| Compound | Space group | Functional | Remark | Result |
|---|---|---|---|---|
| BiV2F9 | P321 | r2SCAN | another spin order may be lower | magnetic moment per formula unit 4.00 μB |
| monoclinic Rh₂Pd₂Pt₃ | C2/m | r2SCAN | - | total spin moment per formula unit 3.74 μB |